Simulation summary

At the a learned potential, quasi-harmonic to first order, at constant pressure, on a structure that the potential relaxed and DFT didn't level, SrPd5P3 (Cmcm) shows a molar heat capacity Cp at room temperature using a machine-learning force field of 213.3 J/(mol K).